| formula | symmetry | system | method | result |
|---|---|---|---|---|
| Ta2NiRh5 | Pbam, no. 55 | - | r2SCAN | total DOS at the Fermi energy calculated with SOC 0.65 per eV per atom; E_coh (SOC) 6.33 eV/atom |
| LaCuAl3 | I4mm | - | r2SCAN | worst-axis ρ0λ 23.6 ×10⁻¹⁶ Ω m² |
| Li2Ga2SeTe3 | C2, no. 5 | - | PBEsol | ρ_calc 4.595 g/cm3; ⟨dNN⟩ 2.531 Å; lattice constant a 12.92 Å; b-axis length 6.283 Å; cell length c 6.154 Å; conventional unit-cell parameter β 117.1 deg |
| Li3Sr2C6O6N6F | P6_3/m, no. 176 | at 300 K | r2SCAN | phonon thermal conductivity in the a direction inside one 100 nm grain 1.9 W m-1 K-1; lattice thermal conductivity along the b axis within a single 100 nm grain 1.9 W m-1 K-1; intragrain lattice thermal conductivity along c for a grain size of 100 nm 1.6 W m-1 K-1 |
| Ce2Ge3O9 | P-1, no. 2 | - | r2SCAN+U | Ge–O nearest-neighbor distance 1.72 Å; Ce–O nearest-neighbor distance 2.29 Å |
| W0.75Mo0.25 | Im-3m | random alloy | r2SCAN | average W–W nearest-neighbor distance 2.74 Å; average W–Mo nearest-neighbor distance 2.74 Å; average Mo–Mo nearest-neighbor distance 2.74 Å |
| NpN2 | Fm-3m, no. 225 | - | LDA | magnetic moment 0.3 μ_B/atom |
| ordered RhIn0.25Ga0.75 | I4/mmm, no. 139 | - | r2SCAN | N(EF) 0.34 per eV per atom |
| GaSiCN | P3m1, no. 156 | on the lattice of AlSiCN | r2SCAN | ⟨dNN⟩ 1.831 Å; ⟨dNN⟩ (Ga site, 4-fold coordination) 1.940 Å |
| BaCu3In2 | Cmcm | - | r2SCAN | magnitude of the In quadrupole coupling constant 70.4 MHz; highest In NQR frequency 11.6 MHz |
| Ag2GeTeO6 | P-31c, no. 163 | at 300 K | r2SCAN | percentage ratio of third-order to harmonic forces under classical thermal sampling 14; 100 × τ_4ph⁻¹/τ_total⁻¹ for heat-carrying modes 10; percentage contribution of tunneling to thermal conductivity 15 |
| Ni3Ga2Ge | Immm | - | r2SCAN | ρ_calc 7.77 g/cm3; energy relative to competing phases -13 meV atom⁻¹; cohesive energy Ec 4.29 eV/atom; N(EF) 0.48 per eV per atom |
| Y2ScAl2 | P4/mbm, no. 127 | - | r2SCAN | formation energy from the elements -0.4 eV/atom |
| scheelite-type lanthanum arsenate | - | Mg on the La site (Mg(La)) | r2SCAN with HSE06 band edges | zero-phonon line energy E_ZPL for capture of an electron by the defect with charge 0 4.86 eV; Franck-Condon shift dFC for capture of an electron by a center of charge 0 1.28 eV; avg. phonon energy (e⁻ capture at q = 0) 59 meV; lower limit on the Huang–Rhys factor for electron capture by a center of charge 0 21.6; classical barrier height Eb for radiationless electron capture at defect charge 0 2.50 eV; peak photon energy emitted if electron capture by the 0 charge state is radiative 3.58 eV |
| AgTiVO5 | C2/c, no. 15 | CB electrons | r2SCAN with spin–orbit coupling | thermopower at 900 K for a doping level of 1e+18 cm⁻³ -713 μV/K; thermopower at 900 K for a doping level of 1e+19 cm⁻³ -516 μV/K; thermopower at 900 K for a doping level of 1e+20 cm⁻³ -321 μV/K; thermopower at 900 K for a doping level of 1e+21 cm⁻³ -145 μV/K |
| Zr2Co2Pd | P4/mbm | - | r2SCAN with spin–orbit coupling | Co orbital moment for magnetization along the c axis 0.040 μ_B; Co orbital moment for magnetization along the a axis 0.049 μ_B |